MgTiCl6 (space group P3); HSE06; cell volume: 600.9 Å³; number of atoms in the cell: 24
CoRu3Ni4 (space group P4/mmm); MACE-MPA-0 (machine-learned potential); conventional cell volume: 97.38 Å³; number of atoms in the cell: 8
GeSnO4 (space group Cmmm); LDA; conventional cell volume: 126.2 Å³; number of formula units Z: 2
ZnVAsO6 (space group Cm); vdW-DF; cell volume V: 237.1 Å³; number of atoms in the cell: 18
PdCu4Zn2 (space group C2/m); r2SCAN; unit cell volume (Z = 2): 175.3 Å³
AuSbAs (space group P213); r2SCAN; unit cell volume: 273.7 Å³; number of formula units Z: 4
PbCdF4 (space group P4/mmm); PET-MAD-S 1.6 (machine-learned potential); cell volume V: 90.12 Å³; number of formula units Z: 1
CaReO3 (space group Pnma); r2SCAN; volume of the unit cell: 234.0 Å³; number of atoms in the cell: 20; volume per atom: 11.70 Å³
CsFe2Se3 (space group Cmcm); PBEsol; volume of the unit cell: 585.9 Å³; number of atoms in the cell: 24; volume per atom: 24.41 Å³
CuInSiSe4 (space group I-4); r2SCAN; volume of the unit cell (14 atoms): 352.9 Å³
Ni3Cu5 (space group P2/m); SevenNet-0 (machine-learned potential); cell volume: 91.36 Å³; number of atoms in the cell: 8
FeTi2Si2 (space group P4/mbm); PBEsol; cell volume V: 135.4 Å³; number of formula units Z: 2
Tl4PdI6 (space group P4/mnc); r2SCAN+rVV10; unit cell volume (Z = 2): 802.8 Å³
K3GdF6 (space group P21/c); BEEF-vdW; unit cell volume (Z = 2): 410.0 Å³
Mo4S5Te3 (space group Pm); LDA; unit cell volume: 238.8 Å³; number of atoms in the cell: 12
PtTiAl3 (space group P3m1); PBEsol; unit cell volume: 85.06 Å³; number of atoms in the cell: 5
CrIr (space group P4/mmm); r2SCAN; unit cell volume (Z = 1): 27.22 Å³
CdAs2PbO6 (space group R3); SCAN+rVV10; cell volume (hexagonal axes, Z = 3): 487.1 Å³
La5Fe2O12 (space group C2); r2SCAN+U; cell volume: 565.4 Å³; number of formula units Z: 2; volume per atom: 14.88 Å³
BaMg2LaNi (space group P4/mmm); SevenNet-l3i5 (machine-learned potential); volume of the unit cell (5 atoms): 155.3 Å³
MgHgZn2Te4 (space group P-4m2); PBEsol+D3; cell volume: 237.1 Å³; number of formula units Z: 1; volume per atom: 29.64 Å³
SiGe7 (space group Amm2); LDA; volume of the conventional unit cell (16 atoms): 378.7 Å³; volume per atom: 23.67 Å³
ZrB (space group Pnma); HSE06; volume of the conventional unit cell: 107.6 Å³; number of formula units Z: 4; volume per atom: 13.45 Å³
Sr2IrAgN (space group P4/mmm); r2SCAN; unit cell volume (Z = 1): 111.6 Å³
W2Ge (space group P21/m); r2SCAN; unit cell volume: 1429 Å³; number of atoms in the cell: 78
Sr2Sc2Ge2O (space group I4/mmm); r2SCAN; unit cell volume (14 atoms): 316.3 Å³; volume per atom: 22.59 Å³
HfPd (space group Pm-3m); r2SCAN; cell volume V: 35.97 Å³; number of atoms in the cell: 2; volume per atom: 17.99 Å³
thiocyanogen (space group P21212); r2SCAN+D4; cell volume V (Z = 2): 245.0 Å³; volume per atom: 20.42 Å³
slaked lime (space group Pnma); r2SCAN+rVV10; unit cell volume (Z = 4): 193.4 Å³; volume per atom: 9.670 Å³
BaBi2F8 (space group Imm2); PBE; volume of the conventional unit cell (22 atoms): 335.1 Å³
KNaBeGeI6 (space group R3); HSE06; volume of the unit cell (hexagonal axes, 30 atoms): 1288 Å³
K2NiF4-type Sr2HfO4; MACE-MPA-0 (machine-learned potential); volume of the conventional unit cell: 217.3 Å³; number of formula units Z: 2; volume per atom: 15.52 Å³